Computed values

At the r²SCAN level, Na6AsPS8 [No. 6] (+2% uniaxial strain along [001], other dimensions held) (remark: doubtful) shows a harmonic mean of the directional hole effective masses of 4.912 m_e.
At the r2SCAN + SOC level, conduction electrons in CsC4O3N2H4I [No. 2] (remark: The electrons are so heavy that they may hop rather than move in bands, which the calculation assumes) shows a (PF/τ)_max (300 K) of 1.3 ×10¹⁰ W/(m K² s), a (PF/τ)_max (600 K) of 0.99 ×10¹⁰ W/(m K² s) and a (PF/τ)_max (900 K) of 0.78 ×10¹⁰ W/(m K² s).
According to r²SCAN, Ni2Au2Zn3 [C2/m] has an avg. Im ε_inter for λ from 800 to 2500 nm of 31.
At the r²SCAN level, Pa9AcO20 [No. 2] shows a net spin moment with SOC of 3.19 μB per formula unit.
At the r²SCAN level, ZnAu4Pd [No. 12] shows a single-crystal elastic constant C46 of 10.9 GPa.
At the r2SCAN+rVV10 level, In4Te2S [No. 58] shows a signed distance to the hull of all other phases (positive above) of 28 meV per atom.
According to HSE, PtN2S2 [C2/m] has a computed band-gap energy of 2.7 eV.
According to HSE, C19H16O2 [No. 2] has a computed band-gap energy of 3.9 eV.
According to r2SCAN+U, TlPb2PuCl8 [P2/m] has a formation energy relative to the convex hull of 58 meV per atom and a mass density of 4.76 g/cc.
According to HSE06 + SOC, hole carriers in cesium lead tribromide [No. 127] has a Seebeck coefficient at 600 K and a carrier concentration of 1e+18 cm⁻³ of 382 μV K⁻¹, a Seebeck coefficient at 600 K and a carrier concentration of 1e+19 cm⁻³ of 196 μV K⁻¹ and a Seebeck coefficient at 600 K and a carrier concentration of 1e+20 cm⁻³ of 70 μV K⁻¹.
According to GLLB-SC, SnS2O8 [No. 12] (at 1 GPa) has a computed Eg^dir of 5.709 eV.
At the r²SCAN level, La4CuZn3 [P4/mmm] shows a number of electrons in occupied 5d states per La atom of 2.6, a centre of gravity of the occupied La 5d states with respect to the Fermi energy of -1.64 eV, a number of electrons in occupied 4f states per La atom of 0.2, a centre of gravity of the occupied La 4f states with respect to the Fermi energy of -1.07 eV, a number of electrons in occupied 3d states per Cu atom of 9.7 and a centre of gravity of the occupied Cu 3d states with respect to the Fermi energy of -3.01 eV.
At the r2SCAN+rVV10 level, GaPd6Ca2 [No. 12] (-1% uniaxial strain along [100]) shows a density of states within about 0.2 eV of the Fermi energy of 0.334 states/eV per atom.
At the r²SCAN level, AcNa2K2O4 [No. 12] shows a computed fundamental gap including spin–orbit effects of 0.00 eV.
According to M08-SO, Fe on the Ga site (FeGa) (site 2 of 2) in Al3Ga2BN6 [No. 146] (1 in 8) has a computed largest energy gap near the Fermi level of 6.852 eV, a computed energy gap between occupied and unoccupied states of 6.852 eV, a net μ_spin per cell of 5 Bohr magnetons and a largest on-site spin moment of 4.159 Bohr magnetons.
At the r2SCAN+rVV10 level, tetragonal ditantalum silicide (101) covered by orthorhombic nickel monosilicide (011) shows a work per unit area to separate the interface into two free surfaces of 3.70 J/m², a shortest interatomic distance across the interface of 2.28 Å and a ΔΦ (NiSi relative to Ta2Si) of 0.71 eV.